| Compound | Symmetry | Case | Functional | Result |
|---|---|---|---|---|
| Sr₂Pd₃Sn₄Bi | P4̄m2, tetragonal | - | r²SCAN | real dielectric function ε_1(633 nm) -5.1; imaginary part of the dielectric function at 633 nm 15 |
| Co5NiB2 | Pmn21 | - | HSE06 | mean density of states in a window of roughly ±0.4 eV centred on E_F 0.229 states/eV per atom; spin polarization P close to the Fermi level -14.59 %; maximum local spin moment 1.883 μ_B |
| Pd₂Pt₃Zn₄ | P3̄m1, trigonal | - | r²SCAN | real dielectric function ε_1(633 nm) -9.3; imaginary part of the dielectric function at 633 nm 15 |
| Ag2TeSe4 | Pbam | - | r²SCAN+rVV10 | imaginary part of the interband dielectric function at 3 eV 13; imaginary part of the interband dielectric function at 5 eV 4.9 |
| Ba₂ZnSb₂ | Ibam, orthorhombic | - | HSE06 with spin-orbit coupling where it matters, averaged at 300 K, over all directions | average hole effective mass (HSE06) 0.47 m_0 |
| NaBiZnCl₆ | P3̄1c, trigonal | - | r²SCAN+rVV10 | number of electrons in occupied 6s states per Bi atom 2.0; band center ε_6s − E_VBM of occupied Bi states -8.66 eV; number of electrons in occupied 6p states per Bi atom 1.8; number of electrons in occupied 3d states per Zn atom 10; band center ε_3d − E_VBM of occupied Zn states -5.12 eV; number of electrons in occupied 3p states per Cl atom 5.6 |
| Ti₂Rh₃Pt₃ | Pmmm, orthorhombic | - | r²SCAN | computed band gap 0.0 eV |
| hexagonal yttrium oxysulfide | P3̄m1, trigonal | N_S, growth conditions giving the lowest defect formation energy | r²SCAN with HSE06 band edges | energy of formation for net charge +1 with the electron chemical potential at the VBM 1.69 eV; energy of formation for net charge 0 with the electron chemical potential at the VBM 2.52 eV; energy of formation for net charge -1 with the electron chemical potential at the VBM 4.03 eV |